compound; symmetry; case; functional; remark; result; measured
akimotoite (magnesium metasilicate); R-3; magnesium vacancy, in the growth that favours it most; r2SCAN with HSE06 band edges; -; "formation energy with Fermi level at valence band top (charge -1) 4.93 eV; formation energy with Fermi level at valence band top (charge -2) 7.49 eV"; -
TiNb2Ge; Cmcm; -; DFT-PBEsol; -; volume 16 Å³ per atom; -
Ag3Ga5; Imm2; -; DFT (r2SCAN); -; "interband ε2 (0.5 eV) 199; interband ε2 (0.75 eV) 107; interband ε2 (1 eV) 60; interband ε2 (1.25 eV) 43; interband ε2 (1.5 eV) 35; interband ε2 (2 eV) 21"; -
c-boron nitride; -; +2.25% shear strain between [110] and [001]; DFT-PBEsol; -; lowest optical phonon at the zone centre (negative if imaginary) 1016 cm⁻¹; -
SrCu6P2; P4/mmm; -; DFT (r2SCAN); -; "nearest neighbours (Cu–P) 2.28 Å; nearest neighbours (Cu–Cu) 2.50 Å; nearest neighbours (Sr–P) 3.28 Å"; -
La3RhGa3Sn2; P-62m; -; DFT (r2SCAN); -; "wavelength (dip in reflectance) 550 nm; reflectance (dip in reflectance) 48 %"; -
GeSi7; R3m; -; DFT (r2SCAN); -; "density 2.73 g/cm³; energy above competing phases 5 meV/atom; cohesive energy 4.56 eV/atom"; -
Ba4Ga(CN2)N3; P21/c; -; DFT (r2SCAN); -; "electron density of states mass 2.0 m_e; effective density of conduction states at 300 K 7.4e+19 per cm³; distance to the next conduction band 0.03 eV; hole mass 1.8 m_e; hole density of states mass 2.3 m_e; effective density of valence states at 300 K 8.9e+19 per cm³"; -
MnTa4Se8; F-43m; -; r2SCAN + spin-orbit coupling; -; "magnetic anisotropy constant -0.052 MJ/m³; magnetic anisotropy energy -0.094 meV per magnetic atom"; -
Zr3Sb4; I4/mmm; -; vdW-DF3-opt1; doubtful: it includes the strain energy of another functional's geometry; formation energy -0.6 eV per atom; -
SrCaB12O8N8; C2; -; r2SCAN, from the elastic constants; -; "longitudinal sound speed of a polycrystal 7.74 km/s; shear sound speed of a polycrystal 4.33 km/s; Debye temperature from the elastic constants 492 K"; -
tribarium tungstate (Ba3WO6); R-3; hole transport; r2SCAN + spin-orbit coupling; The holes are so heavy that they may hop rather than move in bands, which the calculation assumes; "highest power factor over relaxation time (300 K) 8.8 ×10¹⁰ W/(m K² s); highest power factor over relaxation time (600 K) 13 ×10¹⁰ W/(m K² s); highest power factor over relaxation time (900 K) 14 ×10¹⁰ W/(m K² s)"; -
Y2CrSbO7; Imma; neutral oxygen vacancy; hybrid DFT (HSE06); -; "energy of a vacancy of the most electronegative element 3.76 eV; change of the net moment by a vacancy 0.00 μB"; -
MgRuO4; P2/c; -; r2SCAN shifted to the HSE06 gap; -; "calculated onset above band gap 0.13 eV; onset of direct absorption at 10 per μm 1.76 eV; direct absorption at 589 nm 20 per μm; efficiency of an ideal solar cell 0.5 μm thick by direct absorption 28.8 %"; -
NiTi4O4(PO4)4; P21/c; -; r2SCAN+U; -; "nearest neighbours (P–O) 1.52 Å; nearest neighbours (Ti–O) 1.76 Å; nearest neighbours (Ni–O) 1.98 Å"; -
Ca8Mg2Ag; C2/m; -; DFT (r2SCAN); -; elastic constant (C46) 2.0 GPa; -
AgIn3P2Se2; P-4m2; nitrogen on the selenium site, in the growth that favours it most; r2SCAN+rVV10 with HSE06 band edges; -; "formation energy with Fermi level at valence band top (charge +1) 3.71 eV; formation energy with Fermi level at valence band top (charge 0) 3.08 eV; formation energy with Fermi level at valence band top (charge -1) 3.73 eV"; -
YZr2Ga2; P4/mbm; -; DFT (r2SCAN); -; "states at the Fermi level per eV per atom of its element (Y 4d) 1.05; states at the Fermi level per eV per atom of its element (Zr 4d) 1.13; states at the Fermi level per eV per atom of its element (Ga 4s) 0.007; states at the Fermi level per eV per atom of its element (Ga 4p) 0.18"; -
HfZr2; Cmcm; -; DFT (r2SCAN); -; "reflectance (450 nm) 60 %; reflectance (550 nm) 62 %; reflectance (633 nm) 60 %; reflectance (650 nm) 60 %"; -
SnH2I2; C2/m; -; r2SCAN + spin-orbit coupling; -; "valence spin splitting 0.00 meV; valence spin splitting coefficient α 0.00 eV Å; conduction spin splitting 0.00 meV; conduction spin splitting coefficient α 0.00 eV Å"; -
Ti2PtRuSi2; Pmn21; -; DFT-PBEsol; -; "density of states within about 0.4 eV of the Fermi level 0.667 states/eV per atom; shear modulus (Hill average) 96.42 GPa; Young's modulus (Hill average) 250.5 GPa; Poisson's ratio (Hill average) 0.299; longitudinal speed of sound in a polycrystal 6.243 km/s; transverse speed of sound in a polycrystal 3.342 km/s"; -
TaWIr2; Pmma; -; DFT (r2SCAN); -; formation energy -0.5 eV per atom; -
Mn3Ni9Ga4; P4/mmm; -; PBEsol+DMFT at 600 K with a fixed double counting, paramagnetic; -; "paramagnet's gap by DMFT 0.0 eV; largest instantaneous local moment along one axis by DMFT 3.65 μB; paramagnet's largest lasting local moment along one axis by DMFT 3.49 μB"; -
Co2Cu3Pt3; Pm; -; PET-OMat-S (machine-learned potential); -; bulk modulus 185 GPa; -
Cs2NpO2(SO4)2; P21/c; -; r2SCAN+U; -; "other spins edge below the valence band top 0.04 eV; other spins edge above the conduction band bottom 0.40 eV"; -
rutile GeO2; P42/mnm; -; HSE06+BSE; -; "reflectance at 589 nm 11.30 %; refractive index at 589 nm 2.013"; refractive index = 2.05 (tetragonal, rutile)
La2Au2Si3; Cmcm; -; DFT (r2SCAN); -; "absorption of a small sphere in water (400 to 700 nm) 14 μm²/μm³; absorption of a small sphere in water (700 to 1350 nm) 4.6 μm²/μm³"; -
MoI3; Pmmn; Te substituting for I (site 2 of 4), 1 in 24; r2SCAN+rVV10; -; "lattice constant a 6.513 Å; lattice constant b 12.31 Å; lattice constant c 7.133 Å; mean distance from the doped site to its 2 nearest neighbours 2.665 Å; change in volume per atom -0.564 %"; -
YCu2Sb2O4S2; I4/mmm; -; r2SCAN+rVV10; -; "mean Bader basin volume (Y) 11.7 Å³; mean Bader basin volume (Cu) 11.6 Å³; mean Bader basin volume (Sb) 17.5 Å³; mean Bader basin volume (O) 12.7 Å³; mean Bader basin volume (S) 21.7 Å³"; -
Pt8Cu2Au; C2/m; -; DFT (r2SCAN); -; states at the Fermi level 0.99 per eV per atom; -
Sn2Te2Se; Cmc21; -2.25% uniaxial strain along [100]; WC; -; calculated band gap 0.0 eV; -
zirconium germanate (112) [I41/a]/hafnium oxide (111) [Fm-3m] heterojunction; -; -; r2SCAN+rVV10 with HSE06 band edges; -; "valence offset (film less substrate) -0.568 eV; conduction offset (film less substrate) -0.178 eV"; -